{"formula": "trigonal Si3N4 (10-10) deposited on cubic ZnSe (110)", "xc": "r2SCAN+rVV10 with HSE06 band edges", "valence band step from ZnSe to Si3N4 [eV]": -1.17, "conduction band step from ZnSe to Si3N4 [eV]": 2.63}
{"formula": "M-GdNbO4 (110) deposited on tetragonal HgCdTe2 (100) [zincblende (110)]", "xc": "r2SCAN+rVV10 with HSE06 band edges", "remark": "4f levels left out", "valence band step from HgCdTe2 to GdNbO4 [eV]": -2.16, "conduction band step from HgCdTe2 to GdNbO4 [eV]": 2.59}
{"formula": "rhombohedral BaSnF6 (01-12) deposited on monoclinic ScNbO4 (110)", "xc": "r2SCAN+rVV10 with HSE06 band edges", "valence band step from ScNbO4 to BaSnF6 [eV]": -3.30, "conduction band step from ScNbO4 to BaSnF6 [eV]": -0.69}
{"formula": "C2/c YNbO4(010) on Fd-3m Si(110), fit 2", "xc": "r2SCAN+rVV10 with HSE06 band edges", "valence band step from Si to YNbO4 [eV]": -4.11, "conduction band step from Si to YNbO4 [eV]": -0.0455}
{"formula": "cubic BaSe (100) deposited on trigonal BaMg2Sb2 (10-11)", "xc": "r2SCAN+rVV10 with HSE06 band edges", "valence band step from BaMg2Sb2 to BaSe [eV]": -1.64, "conduction band step from BaMg2Sb2 to BaSe [eV]": -0.14}
{"formula": "I4/mmm Ca4As2O(001) on Fm-3m SrSe(100)", "xc": "r2SCAN+rVV10 with HSE06 band edges", "valence band step from SrSe to Ca4As2O [eV]": 1.15, "conduction band step from SrSe to Ca4As2O [eV]": 0.07}
{"formula": "half-Heusler ZrCoBi (100) deposited on tetragonal AgGaSe2 (101), lattice match 2", "xc": "r2SCAN+rVV10 with HSE06 band edges", "valence band step from AgGaSe2 to ZrCoBi [eV]": 0.269, "conduction band step from AgGaSe2 to ZrCoBi [eV]": 0.175}
{"formula": "rhombohedral SrCN2 (01-12) deposited on hexagonal MoSe2 (0001)", "xc": "r2SCAN+rVV10 with HSE06 band edges", "valence band step from MoSe2 to SrCN2 [eV]": -0.0366, "conduction band step from MoSe2 to SrCN2 [eV]": 2.97}
{"formula": "I4/mmm Bi2O2Se(112) on Cmcm InVO4(010)", "xc": "r2SCAN+rVV10 with HSE06 band edges", "valence band step from InVO4 to Bi2O2Se [eV]": 2.26}
{"formula": "rhombohedral NaHoS2 (10-14) deposited on orthorhombic Bi2TeO5 (100)", "xc": "r2SCAN+rVV10 with HSE06 band edges", "remark": "4f levels left out", "valence band step from Bi2TeO5 to NaHoS2 [eV]": 0.883, "conduction band step from Bi2TeO5 to NaHoS2 [eV]": 0.907}
{"formula": "cubic InAs (111)A deposited on rhombohedral Al2O3 (0001)", "xc": "r2SCAN+rVV10 with HSE06 band edges", "valence band step from Al2O3 to InAs [eV]": 4.16, "conduction band step from Al2O3 to InAs [eV]": -3.74}
{"formula": "monoclinic Y2S3 (10-1) deposited on cubic CdTe (110)", "xc": "r2SCAN+rVV10 with HSE06 band edges", "valence band step from CdTe to Y2S3 [eV]": -0.32, "conduction band step from CdTe to Y2S3 [eV]": 0.73}
{"formula": "rhombohedral KHoS2 (10-14) deposited on trigonal SiO2 (10-10)", "xc": "r2SCAN+rVV10 with HSE06 band edges", "remark": "4f levels left out", "valence band step from SiO2 to KHoS2 [eV]": 2.19, "conduction band step from SiO2 to KHoS2 [eV]": -2.50}
{"formula": "cubic Si (110) deposited on cubic AlP (110)", "measured": "the interface of AlP with Si: valence band offset 1.35 eV (Si's edge is the higher)", "xc": "r2SCAN+rVV10 with dielectric-dependent hybrid r2SCAN band edges", "valence band step from AlP to Si [eV]": 1.27}
{"formula": "F-43m CdSe(110) on Fd-3m ZnGa2O4(110)", "xc": "r2SCAN+rVV10 with HSE06 band edges", "valence band step from ZnGa2O4 to CdSe [eV]": 2.22, "conduction band step from ZnGa2O4 to CdSe [eV]": -0.814}
{"formula": "rhombohedral InSe (0001) deposited on orthorhombic SrCaSn (100)", "xc": "r2SCAN+rVV10 with HSE06 band edges", "valence band step from SrCaSn to InSe [eV]": -1.40, "conduction band step from SrCaSn to InSe [eV]": -0.897}
{"formula": "rhombohedral MoS2 (0001) deposited on tetragonal CuInS2 (101)", "xc": "r2SCAN+rVV10 with HSE06 band edges", "valence band step from CuInS2 to MoS2 [eV]": 0.0180, "conduction band step from CuInS2 to MoS2 [eV]": 0.240}
{"formula": "orthorhombic MoO3 (100) deposited on monoclinic Cu2GeSe3 (010)", "xc": "r2SCAN+rVV10 with HSE06 band edges", "valence band step from Cu2GeSe3 to MoO3 [eV]": -2.72, "conduction band step from Cu2GeSe3 to MoO3 [eV]": 0.00}
{"formula": "orthorhombic RuSb2 (010) deposited on rhombohedral InGaZnO4 (11-20)", "xc": "r2SCAN+rVV10 with HSE06 band edges", "valence band step from InGaZnO4 to RuSb2 [eV]": 2.39, "conduction band step from InGaZnO4 to RuSb2 [eV]": -0.0752}
{"formula": "cubic NaCl (110) deposited on tetragonal Dy2O2Te (103)", "xc": "r2SCAN+rVV10 with HSE06 band edges", "remark": "4f levels left out", "valence band step from Dy2O2Te to NaCl [eV]": -4.43, "conduction band step from Dy2O2Te to NaCl [eV]": 0.583}
{"formula": "B3 AlSb (100) deposited on chalcopyrite CuInTe2 (001), lattice match 3", "xc": "DFT-HSE06", "remark": "not checked against measurements", "valence band step from CuInTe2 to AlSb [eV]": -0.41, "conduction band step from CuInTe2 to AlSb [eV]": 0.31}
{"formula": "tetragonal Ba2SnO4 (001) deposited on orthorhombic Sb2Se3 (101)", "xc": "r2SCAN+rVV10 with HSE06 band edges", "valence band step from Sb2Se3 to Ba2SnO4 [eV]": 0.242, "conduction band step from Sb2Se3 to Ba2SnO4 [eV]": 3.32}
{"formula": "trigonal Cs2PtC2 (11-20) deposited on rhombohedral Al2O3 (01-12)", "xc": "r2SCAN+rVV10 with HSE06 band edges", "valence band step from Al2O3 to Cs2PtC2 [eV]": 3.53, "conduction band step from Al2O3 to Cs2PtC2 [eV]": -3.15}
{"formula": "cubic PbSe (100) deposited on tetragonal SnO (001)", "xc": "r2SCAN+rVV10 with HSE06 band edges", "valence band step from SnO to PbSe [eV]": 0.146}